Simulation summary

When Au5Ca3P4 (space group R-3m) is calculated with r²SCAN+rVV10, the calculated density is 8.13 g/cc, the formation energy with respect to competing phases is 22 meV/atom, the cohesive energy (E_coh) is 4.07 eV atom⁻¹ and the total DOS at the Fermi energy is 0.14 per eV per atom.

We ran PBE on HfTa2O4N2 (space group C2/c) and found that its calculated density is 9.97 g/cc, its formation energy with respect to competing phases is 50 meV/atom and its cohesive energy (E_coh) is 7.46 eV atom⁻¹.

We ran r2SCAN on ScNi4H4 (space group I4/m) and found that its calculated density is 6.85 g/cc, its formation energy with respect to competing phases is 53 meV/atom, its cohesive energy (E_coh) is 3.80 eV atom⁻¹ and its total DOS at the Fermi energy is 0.16 per eV per atom.

When Pb3W2Tc2O13 (space group P1) is calculated with r2SCAN, the calculated density is 8.10 g/cc, the formation energy with respect to competing phases is 17 meV/atom and the cohesive energy (E_coh) is 5.55 eV atom⁻¹.

When CsTlCd2Cl6 (space group P-6m2) is calculated with r2SCAN, the calculated density is 4.38 g/cc, the formation energy with respect to competing phases is 33 meV/atom and the cohesive energy (E_coh) is 2.80 eV atom⁻¹.

When AlBP2 (space group P3m1) is calculated with PBEsol, the calculated density is 2.628 g/cc, the ⟨d_NN⟩ is 2.079 Å, the lattice constant a is 3.486 Å, the unit cell dimension c is 5.989 Å and the average first-shell bond length around the P site is 2.132 Å.

We ran r²SCAN+rVV10 on antiperovskite AuRb3O and found that its calculated density is 4.82 g/cc and its cohesive energy (E_coh) is 2.57 eV atom⁻¹.

When SnMn3Ca3Ge2 (space group P4/nmm) is calculated with r²SCAN+rVV10, the calculated density is 4.54 g/cc, the formation energy with respect to competing phases is 14 meV/atom and the cohesive energy (E_coh) is 3.77 eV atom⁻¹.

When AuMg2Ca (space group Cmcm) is calculated with r2SCAN, the calculated density is 4.97 g/cc, the formation energy with respect to competing phases is -8 meV/atom, the cohesive energy (E_coh) is 2.76 eV atom⁻¹ and the total DOS at the Fermi energy is 0.46 per eV per atom.

When ReLuB4 (space group Cmmm) is calculated with r2SCAN, the calculated density is 11.18 g/cc, the cohesive energy (E_coh) is 6.74 eV atom⁻¹ and the total DOS at the Fermi energy is 0.302 per eV per atom.

When Al2Tc (space group Cmcm) is calculated with r2SCAN, the calculated density is 5.88 g/cc, the formation energy with respect to competing phases is -21 meV/atom, the cohesive energy (E_coh) is 5.00 eV atom⁻¹ and the total DOS at the Fermi energy is 0.12 per eV per atom.

When fluorite-type In2Pt is calculated with r2SCAN, the calculated density is 10.74 g/cc, the cohesive energy (E_coh) is 4.10 eV atom⁻¹ and the total DOS at the Fermi energy is 0.366 per eV per atom. As measured, it has a density of 10.94 g/cm³ (damiaoite, given as specific gravity).